Simulation summary

We ran r²SCAN with spin–orbit coupling on CuK2Br5 [I4mm, #107] and found that its valence spin splitting is 65 meV and its conduction spin splitting is 0.00 meV.
When NbNaCsF6 [P-31c, #163] is calculated with r2SCAN, the field gradient Vzz (Cs) is -5.52 ×10²¹ V/m², the field gradient's asymmetry (Cs) is 0.00, the quadrupole coupling size (Cs) is 0.458 MHz, the highest NQR line (Cs) is 0.098 MHz, the field gradient Vzz (Na) is 0.77 ×10²¹ V/m² and the field gradient's asymmetry (Na) is 0.00.
We ran r²SCAN+rVV10 with HSE06 band edges on a Ba dopant on a Cs site in TmCsS2 [R-3m, #166] (under the most favorable growth conditions for the defect) and found that its formation energy with Fermi level in mid gap is -0.46 eV.
We ran r²SCAN+U on MnZnF4 [Pnc2, #30] and found that its electron mass (along a) is 0.49 m_e, its electron mass (along c) is 0.49 m_e and its electron mass (along b) is 0.51 m_e.